crystal, symmetry, system, method, remark, ZPL (h⁺ capture at q = 0) [eV], structural relaxation energy after a defect of charge 0 captures a hole [eV], "⟨ħω⟩ (h⁺ capture, initial q = 0) [meV]", Huang–Rhys factor (lower bound) for hole capture in the 0 charge state, classical hole capture barrier from the configuration coordinate diagram (initial charge 0) [eV], luminescence peak if a centre of charge 0 captures a hole radiatively [eV]
monazite-type BiPO4, P2_1/c, "O vacancy (VO), site 4e at 0.41 0.2 0.12", r2SCAN with HSE06 band edges, further charges may be stable, 2.68, 1.42, 65, 21.8, 0.28, 1.26